Formula; Symmetry; Method; Result
CuCrSe4; P21/c; r²SCAN; "largest spin moment within a sphere 2.86 μB; best other order less best altermagnet -99 meV per magnetic atom"
Ba1 F5 Rh1; P2_12_12_1; r²SCAN; "rms displacement along one axis at 298 K (Ba) 0.100 Å; rms displacement along one axis at 298 K (Rh) 0.082 Å; rms displacement along one axis at 298 K (F) 0.117 Å"